DFT results

compound & symmetry & functional & DOS at E$_F$ [per eV per atom] \\
\hline
tetragonal Ga$_2$SiTa$_5$ & I4/mcm & r2SCAN & 0.40 \\
orthorhombic Ag$_5$Au & Amm2 & r2SCAN & 0.28 \\
MgCoGa4 & Pmma & r2SCAN & 0.20 \\
monoclinic Ca$_2$P$_2$Pd & C2/m & r2SCAN & 0.21 \\
tetragonal Pt$_{12}$Y$_3$Zn & P4/mmm & r2SCAN & 0.76 \\
trigonal Cs$_3$F$_9$K$_2$Sc & P$\bar{3}$m1 & r2SCAN & 0.43 \\
trigonal BaGe$_2$LiPd$_2$ & P$\bar{3}$m1 & r2SCAN & 0.42 \\
orthorhombic AlBaGa$_2$Ge & Imm2 & r2SCAN & 0.26 \\
cubic MgRhZn$_4$ & F$\bar{4}$3m & r2SCAN & 0.35 \\
tetragonal Al$_2$Ir$_3$Mo & P4/mmm & r2SCAN & 0.19 \\
orthorhombic AgAl$_5$Sc$_6$ & Cmmm & r2SCAN & 0.52 \\
Zr & Ibam & r2SCAN & 1.05 \\
trigonal Ni$_2$Se$_3$Zn & P$\bar{3}$m1 & r2SCAN & 0.17 \\
MnPd4Au2 & P1 & r2SCAN & 0.41 \\
orthorhombic CuFeIrS$_4$ & Imma & r2SCAN & 0.19 \\
Mg2CuAu4Sn & R-3m & r2SCAN & 0.27 \\
monoclinic Ca$_2$PtZn & P2$_1$/m & r2SCAN & 0.53 \\
tetragonal Ca$_4$In$_2$O & I4$_1$/amd & r2SCAN & 0.14 \\
Mn2Si & P63/mmc & r2SCAN & 0.34 \\
monoclinic AuGaLaNi$_3$ & P2/m & r2SCAN & 0.60 \\
Y5IrAg4 & P4/mmm & r2SCAN & 0.67 \\
tetragonal Nb$_5$Te$_4$ & I4/m & r2SCAN & 0.57 \\
tetragonal Al$_4$Cu$_3$La$_2$Pd & P$\bar{4}$m2 & r2SCAN & 0.70 \\
Ca3Pt8Ge & R3m & r2SCAN & 0.59 \\